[r²SCAN+rVV10] C₁₀H₂N₄O₈Pb₃ (C2/c, monoclinic): elastic stiffness C11 = 25.2 GPa, elastic stiffness C12 = 15.7 GPa, elastic stiffness C13 = 23.6 GPa, elastic stiffness C22 = 29.5 GPa, elastic stiffness C23 = 17.6 GPa, elastic stiffness C33 = 74.0 GPa
[DFT (r2SCAN)] Sr5MgIn4 (P4/mmm): elastic stiffness C11 = 40.5 GPa, elastic stiffness C12 = 22.2 GPa, elastic stiffness C13 = 23.0 GPa, elastic stiffness C33 = 38.4 GPa, elastic stiffness C44 = 29.9 GPa, elastic stiffness C66 = 28.5 GPa
[DFT (r2SCAN)] AgO₂Sr (P4/mmm, tetragonal): elastic stiffness C11 = 277 GPa, elastic stiffness C12 = 114 GPa, elastic stiffness C13 = 28.6 GPa, elastic stiffness C33 = 141 GPa, elastic stiffness C44 = 27.3 GPa, elastic stiffness C66 = 77.0 GPa
[DFT (r2SCAN)] Ti2S (Pnnm): elastic stiffness C44 = 119 GPa, elastic stiffness C55 = 107 GPa, elastic stiffness C66 = 66.1 GPa